First-principles data

We ran HSE06 on monoclinic CrNaO8W2 (space group P2/c) and found that its electronic permittivity is 4.16, its refractive index is 2.04, its birefringence is 0.281, its reflectance below the gap is 0.117 and its electronic polarisability is 17.0 Å³ per formula unit.
We ran r²SCAN+U and HSE06 on orthorhombic GeMgNiO4 (space group Imma) and found that its electronic permittivity is 3.61, its ionic permittivity is 4.64, its refractive index is 1.90, its birefringence is 0.038, its reflectance below the gap is 0.096 and its electronic polarisability is 7.78 Å³ per formula unit.